Simulation summary

## CdTaSbO6 (F-43m)
DFT-PBEsol results
unit cell volume (Z = 4): 478.4 Å³

## TaTi3Si4 (Pm)
DFT-PBE results
cell volume (Z = 1): 120.0 Å³

## Zr5C4 (P-1, No. 2)
DFT-r2SCAN results
unit cell volume (Z = 2): 263.0 Å³
volume per atom: 14.61 Å³

## PbCuNiF6 (P21, No. 4)
DFT-r2SCAN results
unit cell volume: 248.0 Å³
number of atoms in the cell: 18

## C9Si7 (Pm)
PET-MAD-S 1.6 (machine-learned potential) results
unit cell volume: 161.2 Å³
number of formula units Z: 1

## Pb3SnZr2O9 (Cmmm, No. 65)
DFT-r2SCAN results
cell volume: 425.4 Å³
number of formula units Z: 2
volume per atom: 14.18 Å³

## MgCd2ZnSSe3 (Pm, No. 6)
B3PW91 results
unit cell volume (8 atoms): 208.3 Å³

## BiCd2O2(PO4) (Cc, No. 9)
DFT-r2SCAN results
unit cell volume: 2222 Å³
number of formula units Z: 16
volume per atom: 13.89 Å³